First-principles data

crystal; space group; method; result
hexagonal As1 Fe1 Re1; P-62m, #189; PBE; "volume of the conventional unit cell 118.7 Å³; number of formula units Z 3"
rhombohedral Bi4 Ir4 S1 Te3; R3, #146; PET-OMAD-S (machine-learned potential); volume of the conventional unit cell (hexagonal axes, 36 atoms) 803.9 Å³
cubic Dy1 Pd2 Sn1; Fm-3m, #225; r2SCAN; unit-cell volume (16 atoms) 306.4 Å³
trigonal Al2 Cu3 Hf2 Ni1; P3m1, #156; r2SCAN; cell volume V (Z = 1) 117.7 Å³
Ti2CuAl2; I4mm; r2SCAN; "unit cell volume 149.8 Å³; number of atoms in the cell 10"
cubic perovskite BaNbO3; -; PBEsol; volume of the conventional unit cell (5 atoms) 67.87 Å³
cubic K5 Li3 O4; P-43m, #215; r2SCAN; cell volume (12 atoms) 210.7 Å³
MgRh2B2; I4/mmm; LDA; "conventional cell volume 112.7 Å³; number of formula units Z 2; volume per atom 11.27 Å³"
orthorhombic Be1 Cr1 Ta1; Imma, #74; PBEsol; "volume of the unit cell 148.2 Å³; number of formula units Z 4"
cubic Ni3 Pd1 Si8; Pm-3m, #221; HSE06; unit-cell volume (Z = 1) 165.0 Å³
monoclinic Ag2 Ba2 Cu2 S3 Se1; Cm, #8; r2SCAN+SOC; "unit cell volume 452.8 Å³; number of formula units Z 2; volume per atom 22.64 Å³"
CsScThSe5; Cmcm; r2SCAN+rVV10; "conventional cell volume (Z = 4) 944.0 Å³; volume per atom 29.50 Å³"
hexagonal Sc6 Te2 Zn1; P-62m, #189; r2SCAN; cell volume V (Z = 1) 200.7 Å³
trigonal Al4 As2 N1 P1; P3m1, #156; PBEsol; unit-cell volume (Z = 1) 151.1 Å³
trigonal Mo1 Re1 S2 Se2; P3m1, #156; PBE+D3(BJ); unit cell volume (6 atoms) 108.8 Å³
SnTiSi2O8; I-4m2; SevenNet-l3i5 (machine-learned potential); "unit cell volume (Z = 2) 251.0 Å³; volume per atom 10.46 Å³"